DFT results

* CuPbBi (F-43m, cubic): PET-OMat-S (machine-learned potential) minimum optical phonon frequency ω_min at the Γ point (imaginary modes negative) 62.47 cm-1
* HfSnO4 (I-4m2, tetragonal), O 1s photoelectron line: HSE06 hybrid DFT E_B measured from E_VBM 526.43 eV
* Ti6PtTe2 (P-62m, hexagonal): HSE06 hybrid DFT N(E) within ~0.2 eV of E_F 0.405 states/eV per atom
* Ti6Ge5 (Ibam, orthorhombic): r2SCAN meta-GGA L* 76, CIE 1976 a* coordinate 0.00, b* 4, colour coordinate C* (CIELAB) 4
* LiSrB3S6 (Cc, monoclinic): r2SCAN meta-GGA refractive index n for polarisation along θ = 14° from z, φ = 180° from x 1.765, n_b 2.128, refractive index n for polarisation along θ = 76° from z, φ = 0° from x 2.136
* CdNiPuO6 (C2/c, monoclinic): r2SCAN+U closest Ni–O contact distance 1.88 Å, closest Pu–O contact distance 1.94 Å, closest Cd–O contact distance 2.26 Å
* K6CoS4 (P6_3mc, hexagonal), at a temperature of 300 K: r2SCAN+rVV10 100 × F_cubic/F_harmonic at classical thermal displacements 26, percentage contribution of four-phonon processes to the scattering of heat-carrying phonons 7, percent of lattice heat conduction due to interband phonon tunneling 15
* CrTiSbO6 (P4_2nm, tetragonal): r2SCAN+U average volume per atom 10.7 Å3/atom